We ran HSE06 + spin-orbit coupling on CB electrons in BaPtF₆ (R3̄m, no. 166) and found that its Seebeck coefficient (1e+18 cm⁻³ doping, 900 K) is -861 μV/K, its Seebeck coefficient (1e+19 cm⁻³ doping, 900 K) is -663 μV/K, its Seebeck coefficient (1e+20 cm⁻³ doping, 900 K) is -465 μV/K and its Seebeck coefficient (1e+21 cm⁻³ doping, 900 K) is -266 μV/K. When CB electrons in monoclinic ErNbO₄ is calculated with hybrid DFT (HSE06), the Seebeck coefficient (1e+18 cm⁻³ doping, 900 K) is -810 μV/K, the Seebeck coefficient (1e+19 cm⁻³ doping, 900 K) is -612 μV/K, the Seebeck coefficient (1e+20 cm⁻³ doping, 900 K) is -414 μV/K and the Seebeck coefficient (1e+21 cm⁻³ doping, 900 K) is -220 μV/K. When holes in the valence band of Cu₂HgSnTeS₃ (Cm, no. 8) is calculated with r2SCAN + spin-orbit coupling (remark: The undoped crystal's own electrons and holes change the coefficient by 10 μV/K or more up to 10¹⁹ per cm³ at 300 K, up to 10²⁰ at 600 K and up to 10²⁰ at 900 K, and the second set's often at heavier doping and lower temperature too. Those values, of which some even have their sign reversed, hang on the gap, and on giving electrons and holes the same relaxation time. r2SCAN usually makes a gap too narrow. HSE06 gives these bands a gap of 0.51 eV), the Seebeck coefficient (1e+18 cm⁻³ doping, 900 K) is -64 μV/K, the Seebeck coefficient (1e+19 cm⁻³ doping, 900 K) is -46 μV/K, the Seebeck coefficient (1e+20 cm⁻³ doping, 900 K) is 130 μV/K and the Seebeck coefficient (1e+21 cm⁻³ doping, 900 K) is 157 μV/K. When holes in Cu2CdSiSe2S2 (Fmm2) is calculated with r2SCAN + spin-orbit coupling (remark: The undoped crystal's own electrons and holes change the coefficient by 10 μV/K or more up to 10¹⁸ per cm³ at 900 K, and the second set's often at heavier doping and lower temperature too. Those values hang on the gap, and on giving electrons and holes the same relaxation time. r2SCAN usually makes a gap too narrow. HSE06 gives these bands a gap of 1.86 eV), the Seebeck coefficient (1e+18 cm⁻³ doping, 900 K) is 736 μV/K, the Seebeck coefficient (1e+19 cm⁻³ doping, 900 K) is 609 μV/K, the Seebeck coefficient (1e+20 cm⁻³ doping, 900 K) is 413 μV/K and the Seebeck coefficient (1e+21 cm⁻³ doping, 900 K) is 222 μV/K.